formula, space group, system, functional, remark, electron band mass [m_0]
Tl3Y2PuTe6, C2/m, -, r2SCAN+rVV10, -, 17.00
cubic calcium indate, Fd-3m, -, r2SCAN, -, 0.32
Ba2Y2Zn8O13, Cm, -, r2SCAN, -, 0.44
CsRb2BAs2, C2/c, -, r2SCAN+rVV10, -, 0.49
monoclinic RbAgCoCl6, C2, -, r2SCAN+U+rVV10, -, 18.00
rhombohedral GaSiSbN4, R3, -, PBEsol, -, 0.33
Sn2Bi2Te2S3, Cm, -, HISS, doubtful, 0.22
rhombohedral YAgOS, R-3m, -, r2SCAN, -, 0.49
cubic rubidium silicide, P-43n, -, r2SCAN, -, 1.30
Bi2FeTiO6, P1, -, r2SCAN+U, -, 0.97
hexagonal Ba4OI6, P63mc, -, r2SCAN+rVV10, -, 2.10
trigonal SrCa2Mg6Sb6, P-31m, -, PBEsol, -, 0.29
rhombohedral ordered Mg0.8Hg0.2S0.2Se0.8, R3m, -, r2SCAN, -, 0.18
LaAlSiO5, C2/c, -, r2SCAN, doubtful, 7.74
KIBr, C2/m, -, HSE06, -, 0.79
BiUTiO6, P-31c, -, r2SCAN+U, -, 3.40
C22H29BO4, P1, -, r2SCAN+rVV10, -, 4.60
monoclinic K2CdZrO4, P2/m, -, r2SCAN, -, 0.43
orthorhombic NaLiZnP2O7, C2221, -, r2SCAN, -, 0.51
tetragonal GaSnMoO6, P42nm, -, r2SCAN+U, -, 2.30
orthorhombic ordered RbIn0.5Ga0.5H2, Amm2, -, optB88-vdW, -, 0.11
RbTiSe2, C2/c, -, PBEsol, doubtful: the gap is so narrow that the bands may be inverted, 1.77
orthorhombic TbMoB4, Pbam, -, r2SCAN, -, 0.53
tetragonal MgAg2SiTe4, I-42m, -, mTASK, doubtful, 0.26
monoclinic KCaSiO3(OH), P21, -, r2SCAN, -, 0.52
Tl2Ti2O7, C2/m, -, r2SCAN, -, 0.81
monoclinic ordered Al0.5Ga0.5NbO4, Cm, "+1% uniaxial strain along [001], other dimensions held", PBEsol, doubtful, 1.42
Rb3La2PmSe6, C2/m, -, r2SCAN+rVV10, -, 0.61
NaAg2BiBr4Cl2, P1, -, r2SCAN, -, 1.02
monoclinic AgScTe2, P2/m, -, r2SCAN+rVV10, -, 0.60
Cd2Mg2S3Se, R3m, -, PBEsol, -, 0.18
KInSi2O6, C2/c, -, r2SCAN, -, 0.46